Calculations on CsZn4As3 (space group No. 123) with r2SCAN yield a net magnetic moment of 0.00 μB/formula unit. Calculations on ThSiTe (space group I4/mmm) with r2SCAN+rVV10 yield a net magnetic moment of 0.00 μB per formula unit. Calculations on Fe2SiSe (space group Cmcm) with r2SCAN (remark: another spin order may be lower) yield a net magnetic moment of 3.77 μB/formula unit. With PBEsol, we obtain for VMnFeMg (space group No. 215) (remark: doubtful; another spin order may be lower) a magnetic moment per formula unit of 1.77 μB. Calculations on MgSnP2 (space group I-42d) with r2SCANh yield a total magnetic moment per formula unit of 0.00 μB. Calculations on La<sub>9</sub>Co<sub>2</sub>Sn<sub>3</sub> (space group No. 164) with r2SCAN yield a total magnetic moment per formula unit of 0.00 μB. With r2SCAN+rVV10, we obtain for Rb9In5As8 (space group Ccce) a net magnetic moment of 0.00 μB/formula unit. Calculations on MgPd<sub>3</sub>HgIn (space group No. 156) with r2SCAN yield a magnetic moment per formula unit of 0.00 μB. With r2SCAN, we obtain for WNi (space group No. 141) a net magnetic moment of 0.93 μB per formula unit. With r2SCAN, we obtain for SrPd<sub>2</sub>Si<sub>2</sub> (space group No. 139) a total magnetic moment per formula unit of 0.00 μB. Calculations on Ti<sub>3</sub>SnO<sub>8</sub> (space group No. 51) with r2SCAN+U yield a total spin moment per formula unit of 0.00 μB. With r2SCANh, we obtain for Ni5Mo7O26 (space group P2) a total spin moment of 0.00 μB/formula unit.